Ba2SeS2 [C2/m] was studied in r2SCAN, where its lowest optical phonon at the zone centre (negative if imaginary) equals 21.02 cm⁻¹, its mean electronic relative permittivity equals 5.570 and its long-wavelength refractive index (mean over directions) equals 2.360.